Computed values

Formula & Symmetry & Case & Theory & Lowest antisite pair formation energy [eV] \\
\hline
brownmillerite In2Sr2O5 & - & - & r2SCAN & 1.72 \\
orthorhombic HfCuKS3 & Cmcm & elements: metals & r2SCAN & 2.21 \\
tetragonal HgCuAgSiSe4 & I-4 & - & r2SCAN+rVV10 & 0.08 \\
C15 Ir2La & - & elements: metals & r2SCAN & 4.65 \\
RbScTeS & R-3m & elements: metals & r2SCAN+rVV10 & 2.64 \\
ZnRe2N4 & P63/mmc & elements: metals & r2SCAN & 7.68 \\
monoclinic Nb3NaO8 & P21/c & - & r2SCAN & 1.70 \\
O3-Ni2Na3SbO6 & - & - & r2SCAN+U & 1.58 \\